First-principles data

crystal  symmetry  system  theory  remark  result
Br6LiNa2Sn  No. 146  -  DFT-HSE06  -  theoretical band gap 0.79 eV
Cl6K2LiPu  No. 14  -  r²SCAN+U  -  electrons per atom (filled shells, K 3p) 6.0; band centre from the valence band top (filled shells, K 3p) -12.81 eV; electrons per atom (filled shells, Pu 6d) 1.8; electrons per atom (filled shells, Pu 5f) 5.2; band centre from the valence band top (filled shells, Pu 5f) -0.54 eV; electrons per atom (filled shells, Cl 3p) 5.6
Na3VSi4O11·H2O  P-1  -  r²SCAN+U  -  magnetisation 0.090 T
Sm  Fm-3m  -  DFT-r2SCAN  -  mean Bader basin volume (Sm) 33.7 Å³
Cu3F12K4Li  No. 229  -  DFT-r2SCAN  -  largest spin moment within a sphere 1.03 μB
La4Se5Y  No. 87  -  r²SCAN+rVV10  -  shear modulus 34.6 GPa; Young's modulus 90.4 GPa; Poisson ratio 0.31; density 6.35 g/cm³; hydrostatic bulk modulus 77.8 GPa; universal anisotropy index 3.9
cubic perovskite-structured KMgF3(110)–Ti(0001) interface  -  -  r²SCAN+rVV10  -  spacing 1.52 Å
C2NbTi  No. 166  -  isotropic Eliashberg theory in r²SCAN  -  superconducting temperature by isotropic Eliashberg theory in r2SCAN 5.0 K
Ag2AlCr2S6  No. 12  -  DFT-r2SCAN  -  formation energy -0.76 eV/atom
AuTe2Zr6  No. 189  -  DFT-r2SCAN  -  plasma frequency 2.48 eV; rms Fermi velocity 3.23 ×10⁵ m/s; resistivity times mean free path 28.3 ×10⁻¹⁶ Ω m²; lowest plasma frequency 1.15 eV; highest plasma frequency 3.98 eV; resistivity times mean free path along best axis 11.9 ×10⁻¹⁶ Ω m²
D022 TaPd3  I4/mmm  at 300 K  DFT-r2SCAN  -  frequency below which heat is carried (50%) 94 cm-1; frequency below which heat is carried (90%) 161 cm-1
As5Ga2In3  No. 160  -  SevenNet-l3i5 (machine-learned potential)  -  volume 27.3 Å³/atom
IrNa2O6Tl2  No. 12  -  DFT-HSE06  -  sizes of the largest moments within atomic spheres (Ir) 0.56 μB
AuInTe2  I-42m  at 300 K  r²SCAN+rVV10  -  frequency below which heat is carried (50%) 21 cm-1; frequency below which heat is carried (90%) 48 cm-1
CCa2Cl2N2  No. 12  -  r²SCAN shifted to the HSE06 gap  -  refractive index at 589 nm (along b) 1.71; refractive index at 589 nm (at 26° from c) 1.72; refractive index at 589 nm (at 18° from a) 2.01
AuSbSr2  No. 225  hole transport  r²SCAN + SOC  The undoped crystal's own electrons and holes change the coefficient by 10 μV/K or more up to 10¹⁸ per cm³ at 600 K and up to 10¹⁹ at 900 K, and the second set's often at heavier doping and lower temperature too. Those values hang on the gap, and on giving electrons and holes the same relaxation time. r2SCAN usually makes a gap too narrow. HSE06 gives these bands a gap of 0.70 eV  highest power factor over relaxation time (300 K) 24 ×10¹⁰ W/(m K² s); highest power factor over relaxation time (600 K) 72 ×10¹⁰ W/(m K² s); highest power factor over relaxation time (900 K) 120 ×10¹⁰ W/(m K² s)